DFT results

## GaNiEr3S7 in P63, no. 173
r2SCAN and HSE06 results
strongest IR peak position: 210 cm⁻¹
highest infrared intensity among the vibrational modes: 1538 km/mol
sum of infrared (IR) band intensities: 4788 km/mol
highest LO frequency of the IR-active modes: 409 cm⁻¹

## IrRh3Ca2Si4 in P-4m2, no. 115
r2SCAN meta-GGA results
interband ε_2 at 0.5 eV: 67
interband ε_2 at 0.75 eV: 49
interband ε_2 at 1 eV: 38
interband ε_2 at 1.25 eV: 35
interband ε_2 at 1.5 eV: 20
interband ε_2 at 2 eV: 13

## Y2Zn3Ge4 in Cmce
r2SCAN meta-GGA results
interband ε_2 at 0.5 eV: 91
interband ε_2 at 0.75 eV: 43
interband ε_2 at 1 eV: 33
interband ε_2 at 1.25 eV: 34
interband ε_2 at 1.5 eV: 32
interband ε_2 at 2 eV: 25

## Y2La2O4TeSe in Amm2, no. 38
AM05 results
hole effective mass (harmonic mean over directions): 0.554 m_0

## GaAl2B2P5 in R3m
sX-LDA results
theoretical band gap E_g: 1.09 eV

## C21H16N2 in P-1, no. 2
r2SCAN+rVV10 results
hole effective mass along the b axis: 2.2 m_0
valence-band hole effective mass at an angle of 16° to the reciprocal axis c*: 34 m_0

## SrAc2H4S2 in I4/mmm
r2SCAN meta-GGA results
valence-band separation E_v1 − E_v2: 0.83 eV

## F-43m InSb(100) on C2/c Y2SiO5(10-1)
r2SCAN+rVV10 results
interface separation energy: 0.62 J/m2
shortest nearest-neighbour distance across the interface: 2.24 Å
interfacial dipole energy: 0.27 eV